BiAu$_2$Tb$_5$ [I4/mcm, No. 140] was studied in r2SCAN meta-GGA, where its worst-axis resistivity scaling figure of merit ρ$_0$ × λ equals 28.3 ×10⁻¹⁶ Ω m².
Sn$_5$Cu$_6$Yb$_3$ [Immm, No. 71] was studied in r2SCAN meta-GGA, where its worst-axis resistivity scaling figure of merit ρ$_0$ × λ equals 18.7 ×10⁻¹⁶ Ω m².
Within r2SCAN meta-GGA, ZrIr2In7 [I4/mmm] is found to have a worst-axis resistivity scaling figure of merit ρ$_0$ × λ of 33.2 ×10⁻¹⁶ Ω m².
Within r2SCAN meta-GGA, Ga$_3$NiCo [Imma, No. 74] is found to have a worst-axis resistivity scaling figure of merit ρ$_0$ × λ of 38.2 ×10⁻¹⁶ Ω m².
Within r2SCAN meta-GGA, Zn$_4$Ca$_3$P$_2$ [P-62m, No. 189] is found to have a worst-axis resistivity scaling figure of merit ρ$_0$ × λ of 89.3 ×10⁻¹⁶ Ω m².
Within r2SCAN meta-GGA, V2GaSn2 [Cmce] is found to have a worst-axis resistivity scaling figure of merit ρ$_0$ × λ of 158 ×10⁻¹⁶ Ω m².
Within r2SCAN meta-GGA, Pd$_3$Ca$_2$As [R-3m, No. 166] is found to have a worst-axis resistivity scaling figure of merit ρ$_0$ × λ of 19.8 ×10⁻¹⁶ Ω m².
Within r2SCAN meta-GGA, Cu$_2$IrZr [I4/mmm, No. 139] is found to have a worst-axis resistivity scaling figure of merit ρ$_0$ × λ of 23.2 ×10⁻¹⁶ Ω m².